DFT results

- AgInGeSe4 (I-4): r²SCAN+SOC intrinsic a-axis conductivity per unit relaxation time (σ_a/τ) at T = 900 K 0.0029 ×10¹⁸ per Ω m s, intrinsic σ/τ along c at 900 K 0.0024 ×10¹⁸ per Ω m s
- AgAlTeS (I212121): r²SCAN+SOC intrinsic a-axis conductivity per unit relaxation time (σ_a/τ) at T = 900 K 0.00061 ×10¹⁸ per Ω m s, relaxation-time-normalized electrical conductivity of the undoped crystal parallel to the b axis at 900 K 0.00060 ×10¹⁸ per Ω m s, intrinsic σ/τ along c at 900 K 0.00069 ×10¹⁸ per Ω m s
- zirconium diselenide (P63mc): r²SCAN+SOC (remark: The undoped crystal's own electrons and holes change the coefficient by 10 μV/K or more up to 10¹⁸ per cm³ at 600 K and up to 10¹⁹ at 900 K, and the second set's often at heavier doping and lower temperature too. Those values hang on the gap, and on giving electrons and holes the same relaxation time. r2SCAN usually makes a gap too narrow. HSE06 gives these bands a gap of 0.92 eV) intrinsic a-axis conductivity per unit relaxation time (σ_a/τ) at T = 600 K 0.058 ×10¹⁸ per Ω m s, intrinsic a-axis conductivity per unit relaxation time (σ_a/τ) at T = 900 K 0.72 ×10¹⁸ per Ω m s, intrinsic σ/τ along c at 600 K 0.020 ×10¹⁸ per Ω m s, intrinsic σ/τ along c at 900 K 0.25 ×10¹⁸ per Ω m s
- LaAsS (Pnma): r²SCAN+SOC (remark: The undoped crystal's own electrons and holes change the coefficient by 10 μV/K or more up to 10¹⁸ per cm³ at 300 K, up to 10¹⁹ at 600 K and up to 10²⁰ at 900 K, and the second set's often at heavier doping and lower temperature too. Those values, of which some even have their sign reversed, hang on the gap, and on giving electrons and holes the same relaxation time. r2SCAN usually makes a gap too narrow. HSE06 gives these bands a gap of 0.10 eV) intrinsic a-axis conductivity per unit relaxation time (σ_a/τ) at T = 300 K 0.017 ×10¹⁸ per Ω m s, intrinsic a-axis conductivity per unit relaxation time (σ_a/τ) at T = 600 K 0.083 ×10¹⁸ per Ω m s, intrinsic a-axis conductivity per unit relaxation time (σ_a/τ) at T = 900 K 0.21 ×10¹⁸ per Ω m s, relaxation-time-normalized electrical conductivity of the undoped crystal parallel to the b axis at 300 K 2.8 ×10¹⁸ per Ω m s, relaxation-time-normalized electrical conductivity of the undoped crystal parallel to the b axis at 600 K 12 ×10¹⁸ per Ω m s, relaxation-time-normalized electrical conductivity of the undoped crystal parallel to the b axis at 900 K 23 ×10¹⁸ per Ω m s
- AgInSnS4 (Imma): r²SCAN+SOC (remark: The undoped crystal's own electrons and holes change the coefficient by 10 μV/K or more up to 10¹⁹ per cm³ at 900 K, and the second set's often at heavier doping and lower temperature too. Those values hang on the gap, and on giving electrons and holes the same relaxation time. r2SCAN usually makes a gap too narrow. HSE06 gives these bands a gap of 1.45 eV) intrinsic a-axis conductivity per unit relaxation time (σ_a/τ) at T = 600 K 0.0013 ×10¹⁸ per Ω m s, intrinsic a-axis conductivity per unit relaxation time (σ_a/τ) at T = 900 K 0.045 ×10¹⁸ per Ω m s, relaxation-time-normalized electrical conductivity of the undoped crystal parallel to the b axis at 600 K 0.0014 ×10¹⁸ per Ω m s, relaxation-time-normalized electrical conductivity of the undoped crystal parallel to the b axis at 900 K 0.049 ×10¹⁸ per Ω m s, intrinsic σ/τ along c at 600 K 0.0012 ×10¹⁸ per Ω m s, intrinsic σ/τ along c at 900 K 0.043 ×10¹⁸ per Ω m s
- arsenic(V) sulfide (C2/c): r²SCAN+SOC 900 K conductivity-to-relaxation-time ratio (undoped) 0.0011 ×10¹⁸ per Ω m s
- ZnInAlTe3Se (P1): HSE06+SOC ratio of electrical conductivity to relaxation time along the highest-conductivity axis at 900 K without doping 9.2e-05 ×10¹⁸ per Ω m s, intrinsic conductivity per relaxation time σ/τ at 900 K along the second most conductive axis 6.6e-05 ×10¹⁸ per Ω m s, undoped σ/τ along the least conducting axis at 900 K 3.4e-05 ×10¹⁸ per Ω m s
- BeSnAsP (I212121): r²SCAN+SOC (remark: The undoped crystal's own electrons and holes change the coefficient by 10 μV/K or more up to 10¹⁸ per cm³ at 900 K, and the second set's often at heavier doping and lower temperature too. Those values hang on the gap, and on giving electrons and holes the same relaxation time. r2SCAN usually makes a gap too narrow. HSE06 gives these bands a gap of 1.33 eV) intrinsic a-axis conductivity per unit relaxation time (σ_a/τ) at T = 600 K 0.00054 ×10¹⁸ per Ω m s, intrinsic a-axis conductivity per unit relaxation time (σ_a/τ) at T = 900 K 0.024 ×10¹⁸ per Ω m s, relaxation-time-normalized electrical conductivity of the undoped crystal parallel to the b axis at 600 K 0.00052 ×10¹⁸ per Ω m s, relaxation-time-normalized electrical conductivity of the undoped crystal parallel to the b axis at 900 K 0.024 ×10¹⁸ per Ω m s, intrinsic σ/τ along c at 600 K 0.00023 ×10¹⁸ per Ω m s, intrinsic σ/τ along c at 900 K 0.011 ×10¹⁸ per Ω m s
- Zr2Ni2InBi (I-42d): r²SCAN+SOC (remark: The undoped crystal's own electrons and holes change the coefficient by 10 μV/K or more up to 10¹⁹ per cm³ at 600 K and up to 10²⁰ at 900 K, and the second set's often at heavier doping and lower temperature too. Those values, of which some even have their sign reversed, hang on the gap, and on giving electrons and holes the same relaxation time. HSE06 gives these bands a gap of 0.50 eV) 300 K conductivity-to-relaxation-time ratio (undoped) 0.00019 ×10¹⁸ per Ω m s, 600 K conductivity-to-relaxation-time ratio (undoped) 0.092 ×10¹⁸ per Ω m s, 900 K conductivity-to-relaxation-time ratio (undoped) 0.91 ×10¹⁸ per Ω m s
- lead(II) sulfide (Pnma): r²SCAN+SOC (remark: The undoped crystal's own electrons and holes change the coefficient by 10 μV/K or more up to 10¹⁸ per cm³ at 900 K, and the second set's often at heavier doping and lower temperature too. Those values hang on the gap, and on giving electrons and holes the same relaxation time. r2SCAN usually makes a gap too narrow. HSE06 gives these bands a gap of 1.31 eV) 600 K conductivity-to-relaxation-time ratio (undoped) 0.00023 ×10¹⁸ per Ω m s, 900 K conductivity-to-relaxation-time ratio (undoped) 0.015 ×10¹⁸ per Ω m s
- CuAuTeSe3 (P21/m): HSE06+SOC 300 K conductivity-to-relaxation-time ratio (undoped) 0.0012 ×10¹⁸ per Ω m s, 600 K conductivity-to-relaxation-time ratio (undoped) 0.11 ×10¹⁸ per Ω m s, 900 K conductivity-to-relaxation-time ratio (undoped) 0.65 ×10¹⁸ per Ω m s
- CdZn2Se3 (Cc): r²SCAN+SOC 900 K conductivity-to-relaxation-time ratio (undoped) 0.00069 ×10¹⁸ per Ω m s
- ordered GeSe0.8S0.2 (C2/m): HSE06+SOC ratio of electrical conductivity to relaxation time along the highest-conductivity axis at 300 K without doping 0.099 ×10¹⁸ per Ω m s, ratio of electrical conductivity to relaxation time along the highest-conductivity axis at 600 K without doping 1.1 ×10¹⁸ per Ω m s, ratio of electrical conductivity to relaxation time along the highest-conductivity axis at 900 K without doping 3.4 ×10¹⁸ per Ω m s, intrinsic conductivity per relaxation time σ/τ at 300 K along the second most conductive axis 0.094 ×10¹⁸ per Ω m s, intrinsic conductivity per relaxation time σ/τ at 600 K along the second most conductive axis 1.1 ×10¹⁸ per Ω m s, intrinsic conductivity per relaxation time σ/τ at 900 K along the second most conductive axis 3.4 ×10¹⁸ per Ω m s
- Ruddlesden–Popper Cs2SnI2Cl2: r²SCAN+SOC 900 K conductivity-to-relaxation-time ratio (undoped) 0.00076 ×10¹⁸ per Ω m s
- BaHgS2 (Pmc21): r²SCAN+SOC intrinsic a-axis conductivity per unit relaxation time (σ_a/τ) at T = 900 K 0.0016 ×10¹⁸ per Ω m s, relaxation-time-normalized electrical conductivity of the undoped crystal parallel to the b axis at 900 K 0.00041 ×10¹⁸ per Ω m s, intrinsic σ/τ along c at 900 K 0.00064 ×10¹⁸ per Ω m s
- AgVOF4 (P21/c): r²SCAN+SOC (remark: The holes are so heavy that they may hop rather than move in bands, which the calculation assumes) ratio of electrical conductivity to relaxation time along the highest-conductivity axis at 900 K without doping 0.00020 ×10¹⁸ per Ω m s, intrinsic conductivity per relaxation time σ/τ at 900 K along the second most conductive axis 0.00018 ×10¹⁸ per Ω m s